DFT results

## Ba6TiO8 [Fm-3m]
r2SCAN results
computed smallest valence-to-conduction band gap at the same k-point: 2.403 eV